Computed values

Q: What does GGA-PBEsol give for MnFe₂Al (No. 123)?
A: The D_calc is 6.945 g/cm3, the average nearest-neighbor distance is 2.509 Å, the lattice constant a is 3.548 Å, the unit cell dimension c is 3.678 Å and the average nearest-neighbor distance at the 12-coordinate Al site is 2.540 Å.

Q: What does PET-MAD-S 1.6 (machine-learned potential) give for Al2S2Te (I41md)?
A: The elastic stiffness coefficient c44 is 25.15 GPa, the polycrystalline Poisson's ratio ν (Hill average) is 0.201, the aggregate compressional wave velocity VP is 4.480 km s⁻¹, the polycrystalline shear wave velocity is 2.741 km s⁻¹ and the ΘD (elastic) is 305.1 K.

Task: estimate the r²SCAN result for Au₂GeP₂ (No. 12).
Answer: D_calc 9.05 g/cm3, signed distance to the hull of all other phases (positive above) 71 meV per atom, cohesive energy (E_coh) 3.60 eV atom⁻¹ and density of states at the Fermi level 0.31 per eV per atom

Task: estimate the GGA-PBEsol result for ordered FeIr₂Ga₀.₅Al₀.₅ (No. 123).
Answer: elastic stiffness coefficient c11 411.5 GPa, elastic stiffness coefficient c12 133.4 GPa, elastic stiffness coefficient c13 218.9 GPa, elastic stiffness coefficient c33 325.9 GPa, elastic stiffness coefficient c44 139.1 GPa and polycrystalline Poisson's ratio ν (Hill average) 0.333

Task: estimate the r2SCAN+rVV10 result for SrHfTe3 (C2/m).
Answer: bulk modulus 27 GPa

Task: estimate the derived from HSE06, and from the study of self-trapping (r2SCAN, with the carrier's self-interaction removed), with any spin-orbit correction result for TeSO4 (Cc).
Answer: calculated band gap (including any spin-orbit correction) minus the self-trapped electron level depth 1.26 eV

Q: What does r²SCAN give for La₂AgAu (No. 31)?
A: The ⟨V_Bader⟩(La) is 25.3 Å3, the ⟨V_Bader⟩(Ag) is 28.9 Å3 and the ⟨V_Bader⟩(Au) is 32.7 Å3.

Task: estimate the r²SCAN result for AuBe5-type UNi₅.
Answer: magnetic moment 0.02 μ_B/atom

Q: What does r2SCAN+U+rVV10 give for Rb₂CoI₄ (No. 11)?
A: The avg. spin mag. moment per Co (own + induced) is 3 Bohr magnetons.

Q: What does r2SCAN + SOC give for FeCo₂Pt₉ (No. 123)?
A: The spin magnetization μ₀M is 0.74 T.

Task: estimate the r²SCAN result for the Sb₂SiO₅(110) surface (No. 36).
Answer: surface formation energy 0.46 J m⁻²

Q: What does r2SCAN+rVV10 give for platinum digermanide (101) [Pnnm]/cobalt disilicide (111) [Fm-3m]?
A: The ideal work of separation (W_sep) is 2.46 J m⁻² and the minimum interfacial distance is 2.37 Å.

Task: estimate the HSE06 + SOC result for Hg2SnSiP4 (I-4).
Answer: intrinsic Seebeck coefficient at 900 K with DOS scattering -622 μV K⁻¹

Task: estimate the r2SCAN + SOC result for holes in GaOF (P41212).
Answer: S (300 K, doping 1e+18 cm⁻³) 664 μV K⁻¹, S (300 K, doping 1e+19 cm⁻³) 466 μV K⁻¹, S (300 K, doping 1e+20 cm⁻³) 272 μV K⁻¹ and S (300 K, doping 1e+21 cm⁻³) 107 μV K⁻¹

Q: What does r2SCAN+rVV10 give for gadolinium oxide (110) [Ia-3]/potassium fluoride (100) [Fm-3m]?
A: The ideal work of separation (W_sep) is 0.903 J m⁻², the minimum interfacial distance is 2.31 Å and the dipole-induced potential shift at the interface is 1.30 eV.

Task: estimate the r2SCAN + SOC result for CaCo₂B₂N (No. 139).
Answer: orbital moment of Co for c-axis magnetisation 0.033 Bohr magnetons and Co orbital moment for magnetization along the a axis 0.048 Bohr magnetons

Q: What does r²SCAN give for La₆ZnIn₅ (No. 65)?
A: The Fermi-level DOS projected onto La 5d orbitals (per eV per La atom) is 0.83, the Fermi-level DOS projected onto La 4f orbitals (per eV per La atom) is 0.073, the Fermi-level DOS projected onto Zn 3d orbitals (per eV per Zn atom) is 0.006, the Fermi-level DOS projected onto In 5s orbitals (per eV per In atom) is 0.034 and the Fermi-level DOS projected onto In 5p orbitals (per eV per In atom) is 0.27.

Q: What does LDA give for Cs2Rb2OAt2 (I4/mmm)?
A: The electron band mass is 0.27 m_e.

Q: What does PBEsol+DMFT at 600 K with U = 8.5 eV and a fixed double counting, paramagnetic give for Ni₂Pd₄Te (No. 123) (u: 8.5, double counting: fixed, bands: pbesol, kelvin: 600)?
A: The DMFT bandgap Eg in the PM phase is 0.0 eV, the maximum single-axis long-lived local moment of the paramagnetic phase from DMFT is 0.78 Bohr magnetons and the maximum instantaneous local moment along a single axis (DMFT) is 1.04 Bohr magnetons.

Q: What does GGA-PBEsol give for Sc₂Ti₂PN₃ (No. 194)?
A: The average volume per atom is 11.4 Å³/atom.

Task: estimate the r²SCAN result for Nb4ZnSi7 (C2).
Answer: D_calc 5.94 g/cm3, signed distance to the hull of all other phases (positive above) 46 meV per atom, cohesive energy (E_coh) 5.45 eV atom⁻¹ and density of states at the Fermi level 0.24 per eV per atom

Task: estimate the r2SCAN+rVV10 result for CsAl₇O₂N₆ (No. 119).
Answer: calculated band-gap energy 3.06 eV

Q: What does r2SCAN with HSE06 band edges give for the point defect Ca_{In} in IGZO (No. 160) (growth conditions giving the lowest defect formation energy) (remark: further charges may be stable)?
A: The formation energy (charge +1, Fermi level at VBM) is 2.48 eV, the formation energy (charge 0, Fermi level at VBM) is 2.05 eV and the formation energy (charge -1, Fermi level at VBM) is 2.70 eV.

Q: What does HSE give for cesium hexachlorobismuthate(III) (No. 15)?
A: The calculated band-gap energy is 4.67 eV.